First-principles data

compound  space group  system  method  remark  effective mass of electrons [m_e]
Tl2Ti(BO3)2  R-3m  -  r²SCAN+rVV10  -  1.80
CsBrF2  R-3m, rhombohedral  -  SOGGA  -  1.16
InAuTi  F-43m, cubic  -  r²SCAN  -  0.79
K2LiS3C3N3  Pna2_1, orthorhombic  -  r²SCAN  -  3.90
TlSbH2Cl8  P-1  -  r²SCAN+rVV10  -  5.30
C6H5FN2O  P2_1/c, monoclinic  -  r²SCAN+rVV10  -  4.50
Ge7Si5  Pm, monoclinic  -  SCAN  doubtful  0.26
WMoPb2O8  I-4, tetragonal  with the lattice vectors of Ba2MoWO8  HSE  -  1.02
K3Na2GaBr6  C2/m  -  r²SCAN+rVV10  -  0.82
In2Si2O7  P2_1/m, monoclinic  [100] axis strained uniaxially by +1.5%  optB88-vdW  -  0.33
CdMg3O4  Cmmm, orthorhombic  -  r²SCAN  -  0.32
Rb2BaPa2S7  I4/mmm  -  r²SCAN+rVV10  -  3.00